First-principles data

monoclinic Ga₂O₂Ti [P2/m, #10] by r2SCAN → unit-cell volume 1136 Å³, number of atoms in the cell 75
rhombohedral KMnF₄ (potassium tetrafluoromanganate(III)) [R3̄, #148] by r2SCAN → unit-cell volume (hexagonal axes, 54 atoms) 814.9 Å³, volume per atom 15.09 Å³
Ti5Fe [Cmmm] by r2SCAN → unit-cell volume 188.0 Å³, number of formula units Z 2, volume per atom 15.66 Å³
SrGeCO [P3m1] by r2SCAN → unit-cell volume 76.56 Å³, number of formula units Z 1
spinel CuS₄V₂ by RPBE → unit-cell volume (Z = 8) 996.8 Å³
tetragonal SbTaTi [I4/mmm, #139] by r²SCAN+SOC → unit-cell volume (12 atoms) 233.2 Å³, volume per atom 19.43 Å³
tetragonal Al₂TiZr [P4/mmm, #123] by HSE06 → unit-cell volume 70.70 Å³, number of formula units Z 1, volume per atom 17.67 Å³
tetragonal Hf₂O₈PbZr [P4̄2m, #111] by AM05 → unit-cell volume 135.1 Å³, number of formula units Z 1, volume per atom 11.26 Å³
trigonal AlNi₂ [P3̄m1, #164] by MEAM (force field) (remark: doubtful: this method may have relaxed the cell to another structure than the given one) → unit-cell volume (Z = 2) 69.32 Å³
rhombohedral Mo₄Rh [R3̄m, #166] by PBEsol → unit-cell volume (hexagonal axes, 15 atoms) 225.9 Å³
MgO [Ibam] by r2SCAN → unit-cell volume 542.4 Å³, number of formula units Z 24
orthorhombic RhZr [Cmcm, #63] by HSE06 → unit-cell volume (Z = 8) 286.2 Å³, volume per atom 17.89 Å³
2H-LiNbS₂ by PBEsol → unit-cell volume 123.1 Å³, number of formula units Z 2
orthorhombic B₇GaN₄P₄ [Pmm2, #25] by rev-vdW-DF2 → unit-cell volume 203.4 Å³, number of atoms in the cell 16
PaRu2Os2B4 [P42] by r2SCAN → unit-cell volume 223.2 Å³, number of formula units Z 2
GaAs (gallium monoarsenide) by r2SCAN → unit-cell volume 182.0 Å³, number of formula units Z 4
In2Ga3BAs6 [Pmm2] by PBEsol → unit-cell volume 272.2 Å³, number of atoms in the cell 12
orthorhombic AlFe₄Mo₁₀ [Amm2, #38] by PBE → unit-cell volume 859.2 Å³, number of atoms in the cell 60
trigonal CaGeO₆Se [P312, #149] by HSE06 → unit-cell volume (Z = 1) 104.5 Å³
trigonal Se₅Sn₃Te [P3m1, #156] by optB88-vdW → unit-cell volume (Z = 1) 256.0 Å³
trigonal Mn₂O₆Tm [P3̄1m, #162] by r²SCAN+U → unit-cell volume (9 atoms) 98.82 Å³
Tl2CdSnTe4 [I-42m] by r²SCAN+rVV10 → unit-cell volume (16 atoms) 522.6 Å³
trigonal LaAgOS (lanthanum silver oxysulfide) [P3m1, #156] by LDA → unit-cell volume (Z = 1) 83.28 Å³
ScZnIn2 [P4/mmm] by PBEsol → unit-cell volume 78.90 Å³, number of formula units Z 1, volume per atom 19.72 Å³
orthorhombic Ag₂S₄SiTl₂ [Ibam, #72] by r²SCAN+rVV10 → unit-cell volume 832.0 Å³, number of formula units Z 4
orthorhombic In₂O₅Pb₂ [Immm, #71] by SOGGA → unit-cell volume 433.4 Å³, number of atoms in the cell 18
LiRh2Si2 [P4/mbm] by PBEsol → unit-cell volume (10 atoms) 132.6 Å³, volume per atom 13.26 Å³
YInSi2O7 [C2] by optB88-vdW → unit-cell volume (22 atoms) 280.7 Å³, volume per atom 12.76 Å³
monoclinic Hf₃Ni₄Si [Pm, #6] by r2SCAN → unit-cell volume (Z = 1) 118.6 Å³
In2Ga2BAs5 [I-4m2] by r2SCAN → unit-cell volume (20 atoms) 458.4 Å³, volume per atom 22.92 Å³
tetragonal Cu₂MgSe₄Sn [I4̄, #82] by PBEsol+D3(BJ) → unit-cell volume (16 atoms) 365.7 Å³
monoclinic Sm₂O₃ (samarium sesquioxide) [C2/m, #12] by HSE06 → unit-cell volume 447.6 Å³, number of formula units Z 6